Simulation summary

According to r2SCAN, the cerium vanadium oxide CeV$_{3}$O$_{9}$ in P$\bar{1}$ has a volume per atom of 13 Å3/atom.
According to r2SCAN, the lithium oxide Li$_{4}$O in P2$_{1}$/m has a volume per atom of 14 Å3/atom.